[r2SCAN] orthorhombic Zn₄RhNiLa₂ (Amm2), (0 1 0) facet, top layer Zn4RhNiLa2, then Zn4RhNiLa2: workfunction = 3.36 eV
[r2SCAN] cubic Al₁₈V₂Mg₃ (Fd3̄m), (1 1 1) facet, top layer Mg, then 3 Al: workfunction = 4.22 eV